Calculated properties

Pt4AlGe3 (Pm); r²SCAN; unit-cell volume (8 atoms) 129.2 Å³; volume per atom 16.15 Å³